r2SCAN+rVV10 predicts that alpha-lithium zinc phosphate has a cell volume of 2628 Å³ and a number of formula units Z of 32.

r²SCAN gives yttrium tantalate [P-4m2] a unit-cell volume of 68.56 Å³ and a number of formula units Z of 1.

PET-OMat-S (machine-learned potential) predicts that CsSnBiBr6 [P312] has a conventional cell volume of 413.5 Å³ and a number of atoms in the cell of 9.

r²SCAN predicts that In4Al2P5As [P3m1] has a volume of the conventional unit cell (12 atoms) of 291.7 Å³.

r²SCAN predicts that KPd3O4 [Pm-3n] has a volume of the unit cell (Z = 2) of 193.1 Å³.

PET-OMAD-S (machine-learned potential) gives YInAlN3 [P3m1] a cell volume (6 atoms) of 70.16 Å³.

PBEsol gives trigonal dititanium carbide [R-3m] a conventional cell volume (hexagonal axes) of 115.5 Å³ and a number of formula units Z of 3.

HSE06 predicts that TiNbPt14 [P-1] has a unit cell volume (Z = 1) of 242.9 Å³.

r2SCAN+rVV10 gives In2ZrOF4 [Pnma] a conventional cell volume (32 atoms) of 561.3 Å³ and a volume per atom of 17.54 Å³.

PBEsol gives orthorhombic cobalt monophosphide a unit cell volume of 88.44 Å³, a number of formula units Z of 4 and a volume per atom of 11.05 Å³.

PBEsol gives NaScAsH [P63mc] a volume of the unit cell of 152.6 Å³ and a number of atoms in the cell of 8.

PET-MAD-S 1.6+D3(BJ) (machine-learned potential) predicts that digallium pentatelluride [I4/m] has a volume of the unit cell (Z = 2) of 435.2 Å³ and a volume per atom of 31.09 Å³.

RPBE gives BaGd2CuO5 [Pnma] a unit cell volume (36 atoms) of 540.0 Å³.

r²SCAN predicts that Zn4Ga5Al [P-1] has a conventional cell volume of 172.3 Å³, a number of formula units Z of 1 and a volume per atom of 17.23 Å³.

r²SCAN gives MgCu6Al [Amm2] a unit cell volume of 199.3 Å³ and a number of atoms in the cell of 16.

r2SCAN+U predicts that Lu4Fe3O12 [P1] has a volume of the unit cell (19 atoms) of 220.4 Å³ and a volume per atom of 11.60 Å³.